Compound & Space group & Method & Bulk modulus B$_0$ [GPa] \\
\hline
palladium chromium oxide (PdCr$_2$O$_6$) & #58 & r2SCAN+U & 169 \\
barium terbium nickel oxide (BaTb$_2$NiO$_5$) & #71 & r2SCAN+U & 145 \\
intermetallic LaIr$_2$Ga$_2$ & #139 & r2SCAN & 128 \\
cobalt manganese nitride (CoMnN$_2$) & #166 & r2SCAN & 257 \\
yttrium iridium gold silicide (Y$_2$Ir$_3$AuSi$_4$) & #115 & r2SCAN & 174 \\
niobium palladium telluride (Nb$_5$Pd$_5$Te$_2$) & #115 & r2SCAN & 52 \\
HfZrN2O & I4mm & SevenNet-0+D3(BJ) (machine-learned potential) & 133 \\
barium cobalt oxide (Ba$_3$Co$_2$O$_7$) & #68 & r2SCAN & 97 \\
barium strontium sulfide (BaSr$_2$S$_3$) & #71 & PET-OMat-S (machine-learned potential) & 38 \\
intermetallic LaIrAl$_2$ & #160 & MACE-MPA-0 (machine-learned potential) & 74 \\
intermetallic Ti$_6$NbMo$_2$ & #164 & r2SCAN & 139 \\
cadmium mercury zinc telluride (Cd$_2$HgZnTe$_4$) & #115 & PBEsol & 43 \\
CsK2YNb2O8 & P-3m1 & r2SCAN & 46 \\
intermetallic Au$_4$Zn$_3$Al & #139 & r2SCAN & 137 \\
Sc$_3$SiCP$_2$N & #6 & MACE-MPA-0 (machine-learned potential) & 103 \\
intermetallic Zn$_7$Ga$_3$ & #12 & r2SCAN & 72 \\